Computed values

r2SCAN meta-GGA predicts that Bi3SbO2S4 (space group Cm) (remark: without LO-TO splitting) has a highest-frequency Γ mode without LO–TO splitting of 540 cm-1.
r2SCAN meta-GGA gives Zn2Pt2O7 (space group Fd-3m) an imaginary part of the interband dielectric function at 0.5 eV of 19, an imaginary part of the interband dielectric function at 0.75 eV of 12, an imaginary part of the interband dielectric function at 1 eV of 5.0, an imaginary part of the interband dielectric function at 1.25 eV of 5.0, an imaginary part of the interband dielectric function at 1.5 eV of 3.2 and an imaginary part of the interband dielectric function at 2 eV of 2.3.
HSE06 hybrid DFT predicts that Hg3WN4 (space group I-42m) (-2% [001] uniaxial strain) has a calculated VBM–CBM gap of 0.8 eV.
r2SCAN meta-GGA predicts that Ba2PtSn2 (space group C2/m) has a ΔE_f of -0.8 eV per atom.
r2SCAN+D4 gives vacancy-ordered double perovskite Rb2SnBr6 (space group Fm-3m) a calculated direct gap E_g^dir of 1.63 eV.
r2SCAN meta-GGA predicts that the (0 0 1) surface plane of SrAu3Ga4 (space group P4/mmm) (terminated by a half layer of Sr, with Au beneath) has a shift of the outer Sr atoms toward the vacuum, relative to the slab midplane of -0.52 Å.
r2SCAN meta-GGA predicts that WNiRhIr (space group I-4m2) has a number of electrons in occupied 5d states per Ir atom of 7.9 and a band center ε_5d − E_F of occupied Ir states of -3.60 eV.
r2SCAN+rVV10 gives 1L GaS contacted by 1T-TaSe2 a work per unit area to rigidly separate the interface of 0.261 J m⁻², an interface distance d of 3.331 Å and a WF of the contact of 4.843 eV.
r2SCAN+rVV10 gives Na3Sr3AlAs4 (space group P63mc) a Na-site V_zz of 1.09 ×10²¹ V/m², an EFG asymmetry parameter η at the Na site of 0.80, a Na quadrupolar coupling magnitude of 2.74 MHz, a highest nuclear quadrupole resonance frequency of sodium of 1.51 MHz, a Sr-site V_zz of -3.16 ×10²¹ V/m² and an EFG asymmetry parameter η at the Sr site of 0.76.
r2SCAN+rVV10 predicts that Y5SbS5 (space group C2/m) has a Sb-site V_zz of 1.58 ×10²¹ V/m², an EFG asymmetry parameter η at the Sb site of 0.37, a Sb quadrupolar coupling magnitude of 20.8 MHz and a highest nuclear quadrupole resonance frequency of antimony of 6.08 MHz.
PET-OMAD-S+D3(BJ) (machine-learned potential) gives Y5Sc3Sb6As2 (space group R-3m) an atomic volume of 25 Å^3/atom.
PBEsol+D3(BJ) gives zinc-blende magnesium telluride a total energy with respect to the R3m structure of -1.87 meV per atom.
r2SCAN+rVV10 gives the (3 1 0) surface plane of Pt2Cu (space group C2/m) a vacuum work function of 5.5 eV.
r2SCAN+U gives K2TlPu3O12 (space group R-3m) a net spin moment of 0.1 μB/atom.
HSE06 hybrid DFT gives Fe2(PO4)3 (space group R-3c) a calculated VBM–CBM gap of 0.4 eV.
r2SCAN and r2SCAN+rVV10 predicts that SrAg2SnSe2S2 (space group C2) has a highest polar LO phonon frequency of 363 cm-1.
r2SCAN meta-GGA gives Na2YCuI5Br (space group P1) a minimum optical phonon frequency ω_min at the Γ point (imaginary modes negative) of 31.12 cm-1.
r2SCAN+rVV10 gives the cubic KBr(100)/orthorhombic SrN6(001) interface an ideal work of separation (W_sep) of 0.207 J m⁻², a shortest interatomic distance across the interface of 2.80 Å and an interfacial dipole of -0.857 eV.
HSE06 hybrid DFT predicts that Er(OH)2Cl (space group P21/m) (remark: 4f levels left out) has a calculated VBM–CBM gap of 6.2 eV.
r2SCAN meta-GGA predicts that SrRu2SiBi2 (space group P1) has a theoretical density of 8.50 g/cm^3, an energy above the convex hull of competing phases of 82 meV per atom, an atomization energy per atom of 4.43 eV per atom and an electronic density of states at the Fermi level N(E_F) of 0.32 per eV per atom.
r2SCAN meta-GGA predicts that Sc6Al2ON (space group Fm-3m) has a DOS at E_F of 0.55 per eV per atom.
r2SCAN+rVV10 predicts that C10H2I2O2S2 (space group P21/c) has an effective electron mass at 3° to the a direction of 1.6 m₀, an electron effective mass at 3° from the normal to the ab plane of 6.0 m₀ and an effective electron mass in the b direction of 28 m₀.
r2SCAN meta-GGA gives Y6Rh5In (space group Immm) an average volume of yttrium atoms by Bader partitioning of 15.1 Å³, an average volume of rhodium atoms by Bader partitioning of 26.9 Å³ and an average volume of indium atoms by Bader partitioning of 27.0 Å³.
r2SCAN meta-GGA gives Nb2V5Mo4 (space group P-1) a Nb-site V_zz of -3.88 ×10²¹ V/m², an EFG asymmetry parameter η at the Nb site of 0.74, a Nb quadrupolar coupling magnitude of 30.0 MHz and a highest nuclear quadrupole resonance frequency of niobium of 4.77 MHz.
r2SCAN meta-GGA gives YIrGa6 (space group P4/mmm) a shortest Ga–Ga distance of 2.39 Å, a shortest Ir–Ga distance of 2.53 Å and a shortest Y–Ga distance of 3.19 Å.
r2SCAN meta-GGA gives BaZn3Al2 (space group Cmcm) a shear modulus of 27.6 GPa, a Young's modulus (Y) of 71.1 GPa, a Poisson ratio (ν) of 0.29, a theoretical density of 5.23 g/cm^3, a bulk modulus (K) of 56.1 GPa and a universal elastic anisotropy index of 0.72.
r2SCAN+rVV10 gives Ca3SiO4I2 (space group P-1) a calculated VBM–CBM gap of 4.3 eV.
r2SCAN meta-GGA gives Cs2NaZrOF5 (space group I4mm) a shortest Zr–O distance of 1.86 Å, a shortest Zr–F distance of 2.08 Å, a shortest Na–O distance of 2.39 Å and a shortest Cs–F distance of 3.12 Å.
r2SCAN+U predicts that BaCo3(CO3)4 (space group R3) has an ab-plane hole mass of 6.0 m₀ and an effective hole mass along the crystallographic c axis of 11 m₀.
r2SCAN meta-GGA predicts that Ce4PaO10 (space group I4/m) has a ΔE_f of -3.8 eV per atom.
r2SCAN meta-GGA predicts that MnPtZn4 (space group Cmmm) has a size of the spin moment per manganese atom with spin-orbit interaction included of 3.92 μ_B.
the study of a defect (r2SCAN, along one configuration coordinate) gives a zinc-on-tellurium substitution (Zn_{Te}) in α-tellurium(IV) oxide (space group P41212) a full width at half maximum of the defect emission at 300 K of 0.65 eV and a Huang-Rhys factor of the defect of 19.0.